Computed values

## CuCo5S8 in No. 216
r2SCAN results
shear modulus: 56.4 GPa
Young's modulus: 146 GPa
Poisson ratio: 0.29
density: 4.87 g/cm³
hydrostatic bulk modulus: 116 GPa
universal anisotropy index: 0.01

## 2H-WTe2, +1.6% isotropic strain within the (0001) plane
LDA results
volume: 25 Å³ per atom

## Rb2WO2F4 in C2/m
r2SCAN results
electrons per atom (filled shells, F 2p): 5.6
band centre from the valence band top (filled shells, F 2p): -4.19 eV

## CuAu-I ordered InGaAs2
r2SCAN results
electron-phonon coupling λ with 0.05 holes per atom in r2SCAN: 0.208
logarithmic mean energy of the phonons that couple with 0.05 holes per atom in r2SCAN: 13.9 meV
superconducting temperature by anisotropic theory with 0.05 holes per atom in r2SCAN: 0.0 K
superconducting temperature with 0.05 holes per atom in r2SCAN: 0.0 K